Computed values

Np₂UCs₃Se₆ [C2/m, #12], 237Np Mössbauer spectroscopy
functional: r²SCAN+rVV10
δ(Np) relative to NpAl₂: 25 mm/s

Np2O2S [P-3m1], 237Np Mössbauer spectrum
functional: DFT-r2SCAN
δ(Np) relative to NpAl₂: 22 mm/s

KCoNpS3 [P21/m], 237Np Mössbauer spectrum
functional: DFT-r2SCAN
δ(Np) relative to NpAl₂: 5 mm/s

Np₂LiRbSe₄ [Cmcm, #63], 237Np Mössbauer spectroscopy
functional: r²SCAN+rVV10
δ(Np) relative to NpAl₂: 24 mm/s

Np₂KSe₆ [Immm, #71], 237Np Mössbauer spectroscopy
functional: r²SCAN+rVV10
δ(Np) relative to NpAl₂: 16 mm/s